First-principles data

Formula & Symmetry & Theory & Result \\
\hline
CaAg6Al6 & Immm & r2SCAN & absorption of a small sphere in water (400 to 700 nm) 13 μm²/μm³; absorption of a small sphere in water (700 to 1350 nm) 3.5 μm²/μm³ \\
Y$_6$Zn$_2$Sb & Immm & r2SCAN & width of hyperbolic range 0.00 eV; mean interband ε2 from 800 to 2500 nm 37 \\
Zr$_3$TaAl$_2$C$_2$ & P3m1 & r2SCAN & elastic constant (C11) 286 GPa; elastic constant (C12) 63.6 GPa; elastic constant (C13) 91.8 GPa; elastic constant (C33) 253 GPa; elastic constant (C44) 113 GPa; elastic constant (C14) 0.7 GPa \\
Na$_3$Ce$_2$ZrSe$_6$ & C2/m & r2SCAN+rVV10 & electron density of states mass 1.3 m_e; effective density of conduction states at 300 K 3.9e+19 per cm³; distance to the next conduction band of its spin 0.17 eV; hole mass 4.5 m_e; hole density of states mass 9.2 m_e; effective density of valence states at 300 K 7e+20 per cm³ \\